DFT results

* V$_{5}$Cu intermetallic in Cmmm: optB88-vdW volume of the unit cell (12 atoms) 158.6 Å³
* rock-salt SrO in Fm-3m: DFT (PBEsol) volume of the unit cell (8 atoms) 134.4 Å³, volume per atom 16.80 Å³
* rubidium thallium sulfide (RbTlS$_{5}$) in Cm: MACE-MPA-0 (machine-learned potential) (remark: doubtful: it relaxed to a cell whose proportions differ from the given one's by over 8%) volume of the unit cell 460.4 Å³, number of atoms in the cell 14
* Ca$_{2}$Au$_{6}$In intermetallic in P-3m1: r2SCAN meta-GGA volume of the unit cell (Z = 1) 193.7 Å³
* alpha-Bi$_{2}$SeO$_{5}$: r²SCAN+rVV10 volume of the unit cell 1007 Å³, number of formula units Z 8
* NaGaTe2 in I4/mcm: DFT (PBEsol) volume of the unit cell 440.9 Å³, number of atoms in the cell 16, volume per atom 27.56 Å³
* zinc aluminum tin oxide (ZnAl$_{2}$SnO$_{6}$) in R3: DFT (PBEsol) volume of the unit cell (hexagonal axes, Z = 3) 293.7 Å³
* Cl1 H1 Mn1 O1 in Pmn2$_{1}$: r²SCAN+U+rVV10 volume of the unit cell (8 atoms) 105.4 Å³, volume per atom 13.18 Å³